monoclinic NiCoPdPt₃Ge₆ [Pm] by DFT-r2SCAN => unit cell volume 178.8 Å³, number of atoms in the cell 12, volume per atom 14.90 Å³